At the r2SCAN+U level, NaTl2NpBr6 [P21/c] shows a saturation magnetization of 0.14 T.
According to r2SCAN + spin-orbit coupling, CuAlZrS4 [No. 74] (remark: The undoped crystal's own electrons and holes change the coefficient by 10 μV/K or more up to 10¹⁸ per cm³ at 300 K, up to 10¹⁹ at 600 K and up to 10²⁰ at 900 K, and the second set's often at heavier doping and lower temperature too. Those values, of which some even have their sign reversed, hang on the gap, and on giving electrons and holes the same relaxation time. r2SCAN usually makes a gap too narrow. HSE06 gives these bands a gap of 0.86 eV) has an intrinsic c-axis conductivity normalised by the relaxation time τ at 300 K of 0.018 ×10¹⁸ per Ω m s, an intrinsic c-axis conductivity normalised by the relaxation time τ at 600 K of 0.38 ×10¹⁸ per Ω m s and an intrinsic c-axis conductivity normalised by the relaxation time τ at 900 K of 1.3 ×10¹⁸ per Ω m s.
At the r2SCAN+rVV10 level, RbSeS4 [P-1] shows a ΔEf of -0.38 eV/atom.
At the r2SCAN+rVV10 level, the In2Te5(10-1) surface [No. 12] (terminated by half a plane of Te over Te and Te) shows a vertical relaxation of surface tellurium (negative towards the centre of the slab) of -0.44 Å.